Calculated properties

Ga2AuAgTe4 (space group I-4), n-type carriers / HSE06 + SOC / thermopower S with 1e+18 carriers/cm³ at 600 K -242 μV/K / thermopower S with 1e+19 carriers/cm³ at 600 K -97 μV/K
GaRhGe2 (space group Cmcm) / r²SCAN / elastic shear modulus 55.7 GPa / modulus of elasticity in tension 145 GPa / Poisson's ratio σ 0.30 / ρ 8.01 g cm⁻³ / inverse volume compressibility 121 GPa / elastic anisotropy index Aᵁ 0.41
Al4CrC4 (space group P2_1/m) / GGA-PBEsol / largest site-resolved magnetic moment 1.59 μB / magnetic polarization J 0.00 T / Fermi-level spin polarization magnitude 0.00 % / E(lowest non-FM order) − E(FM) -8 meV per magnetic atom
MnEu3O6 (space group R-3) / r2SCAN+U / mean atoms-in-molecules (AIM) basin volume for Eu 16.4 Å3 / mean atoms-in-molecules (AIM) basin volume for Mn 7.0 Å3 / mean atoms-in-molecules (AIM) basin volume for O 14.3 Å3
Zn2Pt6Pd (space group C2/m) / r²SCAN / ρλ figure of merit along the worst transport axis 10.3 ×10⁻¹⁶ Ω m²
ZrPd6Zn5 (space group Cmmm) / r²SCAN / unscreened Drude plasma frequency ħω_p 4.29 eV / lowest of the three principal unscreened plasma energies 2.71 eV / lowest volume plasmon energy E_p 11.58 eV / LSPR quality factor −ε′/ε″ (λ = 633 nm) 0.03 / absorptance averaged over the solar spectrum in the opaque limit 41 % / visible light transmission (VLT) through a 10 nm film 22 %
C15 Laves phase BaPd2 (space group Fd-3m), (331) surface / r²SCAN / E_surf 0.91 J/m2
Sn2InBr5 (space group I4/mcm) / r²SCAN / ΔH_f -0.81 eV/atom
SnNpK2Se4 (space group P2/m) / r2SCAN+rVV10 / volume 29.7 Å³/atom
Ni(111) on Ta2O5(110) (B-type pentoxide structure) / r2SCAN+rVV10 with HSE06 band edges / electron barrier height 1.75 eV
IrFe3La4Si4 (space group P-4m2) / r²SCAN / per-atom electron population of the occupied Ir(5d) states 8.0 / Ir 5d-band center vs. E_F (occupied states) -3.63 eV / per-atom electron population of the occupied Si(3p) states 2.9 / Si 3p-band center vs. E_F (occupied states) -3.00 eV
SnRhZr (space group F-43m) / r²SCAN / elastic shear modulus 35 GPa / modulus of elasticity in tension 96 GPa
C7H10O5 (space group P21), at 3 GPa / GLLB-SC / electron effective mass 4.82 mₑ
Pm-3m NbIr3(100) on I-42m Cu2ZnGeSe4(001) / r2SCAN+rVV10 (remark: this method failed a lab check: work of separation) / work of separation 2.52 J/m2
ordered Ge0.75Si0.25O2 (space group P3_221) / r²SCAN / high-frequency dielectric constant ε_∞ (r2SCAN) 2.79
NaScCr2O8·2H2O (space group C2/c) / r²SCAN / density-of-states mass of conduction electrons 8.5 mₑ / conduction band effective density of states N_c at room temperature 6.3e+20 per cm³ / energy separation to the next conduction band 0.00 eV / hole effective mass 6.5 mₑ / hole DOS effective mass 9.9 mₑ / VB effective density of states at room temperature 7.8e+20 per cm³